Calculated properties

ThOs4As12 (Im-3), electrons
functional: r²SCAN + SOC
remark: The undoped crystal's own electrons and holes change the coefficient by 10 μV/K or more up to 10¹⁹ per cm³ at 600 K and up to 10²⁰ at 900 K, and the second set's often at heavier doping and lower temperature too. Those values, of which some even have their sign reversed, hang on the gap, and on giving electrons and holes the same relaxation time. r2SCAN usually makes a gap too narrow. HSE06 gives these bands a gap of 0.65 eV
S (300 K, doping 1e+18 cm⁻³): -668 μV/K
S (300 K, doping 1e+19 cm⁻³): -470 μV/K
S (300 K, doping 1e+20 cm⁻³): -274 μV/K
S (300 K, doping 1e+21 cm⁻³): -97 μV/K

BaCuScSe₃ (Cmcm), electrons
functional: HSE06 + SOC
S (300 K, doping 1e+18 cm⁻³): -436 μV/K
S (300 K, doping 1e+19 cm⁻³): -243 μV/K
S (300 K, doping 1e+20 cm⁻³): -87 μV/K
S (300 K, doping 1e+21 cm⁻³): -24 μV/K

RbSH (P21/m), holes
functional: HSE06 + SOC
S (300 K, doping 1e+18 cm⁻³): 571 μV/K
S (300 K, doping 1e+19 cm⁻³): 376 μV/K
S (300 K, doping 1e+20 cm⁻³): 203 μV/K
S (300 K, doping 1e+21 cm⁻³): 89 μV/K

ScBr₃ (R3̄), electrons
functional: r²SCAN + SOC
S (300 K, doping 1e+18 cm⁻³): -771 μV/K
S (300 K, doping 1e+19 cm⁻³): -573 μV/K
S (300 K, doping 1e+20 cm⁻³): -375 μV/K
S (300 K, doping 1e+21 cm⁻³): -180 μV/K

Ba5Se4S (Immm), holes
functional: r²SCAN + SOC
S (300 K, doping 1e+18 cm⁻³): 549 μV/K
S (300 K, doping 1e+19 cm⁻³): 353 μV/K
S (300 K, doping 1e+20 cm⁻³): 175 μV/K
S (300 K, doping 1e+21 cm⁻³): 74 μV/K

Na(C₂H₅O₂N)(NO₃) (Cc), electrons
functional: HSE06 + SOC
S (300 K, doping 1e+18 cm⁻³): -683 μV/K
S (300 K, doping 1e+19 cm⁻³): -485 μV/K
S (300 K, doping 1e+20 cm⁻³): -288 μV/K
S (300 K, doping 1e+21 cm⁻³): -102 μV/K

Sr₂RhTaO₆ (I4/m), holes
functional: r²SCAN + SOC
remark: The undoped crystal's own electrons and holes change the coefficient by 10 μV/K or more up to 10¹⁸ per cm³ at 900 K, and the second set's often at heavier doping and lower temperature too. Those values hang on the gap, and on giving electrons and holes the same relaxation time. r2SCAN usually makes a gap too narrow. HSE06 gives these bands a gap of 2.99 eV
S (300 K, doping 1e+18 cm⁻³): 724 μV/K
S (300 K, doping 1e+19 cm⁻³): 526 μV/K
S (300 K, doping 1e+20 cm⁻³): 331 μV/K
S (300 K, doping 1e+21 cm⁻³): 151 μV/K

chalcopyrite BeGeAs₂, holes
functional: HSE06 + SOC
S (300 K, doping 1e+18 cm⁻³): 423 μV/K
S (300 K, doping 1e+19 cm⁻³): 237 μV/K
S (300 K, doping 1e+20 cm⁻³): 93 μV/K
S (300 K, doping 1e+21 cm⁻³): 33 μV/K